## trinickel silicide (Ni3Si) in Pm-3m, cubic, -0.8% [110] uniaxial strain
PBEsol results
remark: doubtful
D(E) averaged from about 0.2 eV below to about 0.2 eV above E_F: 0.451 states/eV per atom

## Zr2CN in P4/mmm, tetragonal
PBEsol results
mean atomic volume: 12.3 Å³ per atom

## Mo3SeCl7 in P3m1, trigonal
rev-vdW-DF2 results
E_form: -1.03 eV/atom

## LiMoS2 in P-1, triclinic
HSE06 results
calculated smallest valence-to-conduction band separation at the same k-point: 1.63 eV

## SrPd2GaGe in I4mm, tetragonal
r2SCAN results
theoretical density: 7.33 g/cm3
atomization energy per atom: 4.09 eV/atom
density of states at the Fermi energy: 0.47 per eV per atom

## ZnCrF6 in R-3, rhombohedral
r2SCAN results
total magnetic moment per atom: 0.25 μB/atom

## KPtTe in Pmma, orthorhombic
r²SCAN+rVV10 results
E_form: -0.56 eV/atom

## Rb3MoOCl4 in P4/mmm, tetragonal
r²SCAN+rVV10 results
theoretical density: 3.96 g/cm3
energy above the convex hull of competing phases: 188 meV/atom
atomization energy per atom: 3.75 eV/atom
density of states at the Fermi energy: 0.17 per eV per atom

## Y3Zr2Sn3Si in P63/mcm, hexagonal
r2SCAN results
total magnetic moment per atom: 0.00 μB/atom

## NaP3 in R-3m, rhombohedral
r2SCAN results
remark: doubtful: it relaxed to a cell whose proportions differ from the given one's by over 8%
calculated band gap: 1.39 eV

## UMnSiN in P4/nmm, tetragonal
r²SCAN+rVV10 results
E_form: -0.90 eV/atom

## AlCr2VO6 in R3, rhombohedral
r²SCAN+rVV10 results
site magnetic moment (max.): 2.35 Bohr magnetons
magnetization: 0.25 T
energy gain of the FM state over the most stable alternative spin configuration: -47 meV per magnetic atom

## iridium(IV) oxide (IrO2) in P42/mnm, tetragonal
r2SCAN results
remark: doubtful: it includes the strain energy of another functional's geometry
E_form: -0.94 eV/atom
experiment: formation enthalpy -241.5 kJ/mol, or -0.8343 eV/atom (298 K)

## Mn2ZrSe4 in Cmmm
r²SCAN+rVV10 results
theoretical density: 5.48 g/cm3
atomization energy per atom: 4.55 eV/atom

## KTh2Si6 in P-3m1
PBE results
mean atomic volume: 22.8 Å³ per atom

## BaOs2P2 in I4/mmm, tetragonal
PBEsol results
room-temperature resistivity: 29.2 μΩ·cm